Computed values

formula; space group; system; method; remark; dopant solution energy [eV]; dopant ΔH_sol at saturation [eV]; dopant relaxation volume [Å3]; binding energy of the impurity-vacancy pair [eV]
PdSi16Zr15; C2; isolated Pd impurity; r²SCAN; with the Pd on Si; -0.62; 0.55; 6.1; -0.49